Calculated properties

Ga4As3Bi (space group P-43m, cubic) by GFN1-xTB (tight binding) => shear modulus (Hill average) 21.14 GPa, Young's modulus (Hill average) 55.35 GPa, elastic constant C11 69.52 GPa, elastic constant C12 37.58 GPa, elastic constant C44 25.52 GPa, Poisson's ratio (Hill average) 0.309
CsNbF6 (cesium hexafluoroniobate(V)) (space group R-3, rhombohedral) by HSE06 hybrid DFT => calculated band gap 7.67 eV
(110) Pt2W2Ta surface (space group P4/mmm, tetragonal) by r2SCAN meta-GGA => surface energy 2.31 J/m2
SnNiLi (space group Pmmn, orthorhombic) by r2SCAN meta-GGA => magnetic moment 0.00 μB/atom